Simulation summary

InCuTeS in Cc was studied in optPBE-vdW, where its unit-cell volume (Z = 4) equals 425.6 Å³.

Zr2O3Te in P4/nmm was studied in r²SCAN+rVV10, where its volume of the conventional unit cell equals 184.2 Å³ and its number of atoms in the cell equals 12.

TiZr3N4 in R-3m was studied in DFT-PBEsol, where its cell volume V (hexagonal axes) equals 268.3 Å³ and its number of formula units Z equals 3.

D022 Al3Ti in I4/mmm was studied in DFT-PBEsol, where its volume of the conventional unit cell equals 124.8 Å³, its number of atoms in the cell equals 8 and its volume per atom equals 15.60 Å³.

ZnHf3 in Pm-3m was studied in DFT-PBEsol, where its unit-cell volume equals 76.75 Å³ and its number of formula units Z equals 1.

Within DFT-PBE, Ti4CN3 in P4/mmm is found to have a cell volume V of 77.76 Å³ and a number of formula units Z of 1.

Within MS2, Al4CN2Se in I-42m is found to have a cell volume (16 atoms) of 210.6 Å³.

AgAsO3 in C2/m was studied in DFT (LDA), where its cell volume equals 237.3 Å³ and its number of atoms in the cell equals 20.

Within SevenNet-0 (machine-learned potential), Sn5Si8C in R3m (remark: doubtful: it relaxed to a cell whose proportions differ from the given one's by over 8%) is found to have a conventional cell volume (hexagonal axes) of 976.5 Å³, a number of atoms in the cell of 42 and a volume per atom of 23.25 Å³.

Ag in Cmcm was studied in DFT-r2SCAN, where its volume of the conventional unit cell equals 279.5 Å³ and its number of atoms in the cell equals 16.

Within DFT-r2SCAN, AlGaCu2SeS3 in P1 is found to have a unit cell volume of 153.6 Å³ and a number of formula units Z of 1.

Within r²SCAN+D3(BJ), AuAg3 in I4/mmm is found to have a volume of the unit cell of 135.4 Å³ and a number of formula units Z of 2.

Al2Ge2O7 in C2/c was studied in DFT-PBEsol, where its unit cell volume (44 atoms) equals 509.2 Å³.

Within DFT-PBE, Cd3SSeTe in Cc is found to have a unit-cell volume of 731.0 Å³ and a number of formula units Z of 4.

Within rSCAN, WZrTa2C2 in P3m1 is found to have a cell volume V of 84.55 Å³ and a number of atoms in the cell of 6.

SnSi7C8 in Pm was studied in DFT-r2SCAN, where its volume of the conventional unit cell equals 175.7 Å³, its number of formula units Z equals 1 and its volume per atom equals 10.98 Å³.

epsilon-Cu3Sb in Pmmn was studied in MACE-MPA-0 (machine-learned potential), where its unit cell volume equals 120.0 Å³, its number of formula units Z equals 2 and its volume per atom equals 15.00 Å³.

Within DFT-PBEsol, K3SbO3 in I-43m is found to have a cell volume V (Z = 8) of 1188 Å³ and a volume per atom of 21.21 Å³.

Within DFT-PBE, MgYCsTe3 in Cmcm is found to have a conventional cell volume of 937.7 Å³ and a number of formula units Z of 4.

MoHf2N3 in P-3m1 was studied in WC, where its unit cell volume (Z = 1) equals 65.88 Å³.

Within DFT-PBEsol, CoHfSi in Pnma is found to have a volume of the unit cell (12 atoms) of 168.2 Å³ and a volume per atom of 14.02 Å³.

Within DFT-r2SCAN, Cu3Au-type Ir3V is found to have a cell volume (Z = 1) of 55.28 Å³.

Within DFT-r2SCAN, MoV2Ge6 in C222 is found to have a unit cell volume (Z = 2) of 263.7 Å³ and a volume per atom of 14.65 Å³.

KMn2P2 in I4/mmm was studied in DFT-r2SCAN, where its cell volume (10 atoms) equals 208.8 Å³.

Within DFT-HSE06, ScPb2O3F in P4/nmm is found to have a cell volume (Z = 2) of 219.2 Å³ and a volume per atom of 15.66 Å³.

Ag4CaSrGe2S8 in P222 was studied in DFT-HSE06, where its volume of the conventional unit cell equals 358.7 Å³ and its number of atoms in the cell equals 16.

Within PET-OMat-S (machine-learned potential), V4Mo3Co in P4/mmm is found to have a volume of the unit cell of 111.5 Å³ and a number of atoms in the cell of 8.

Within DFT-r2SCAN, Sr5GeAs2 in P-1 is found to have a unit cell volume of 537.8 Å³ and a number of formula units Z of 2.

Within DFT-PBEsol, Cu3PS4 in Pc is found to have a volume of the conventional unit cell of 280.0 Å³ and a number of formula units Z of 2.

Within OFR2, hexagonal close-packed Tc is found to have a conventional cell volume of 28.14 Å³ and a number of atoms in the cell of 2.

Ag2AuCoO4 in Pm was studied in DFT-PBEsol, where its cell volume (Z = 1) equals 113.5 Å³ and its volume per atom equals 14.19 Å³.

AuCa4 in Pm-3m was studied in MACE-MPA-0 (machine-learned potential), where its conventional cell volume (5 atoms) equals 195.4 Å³.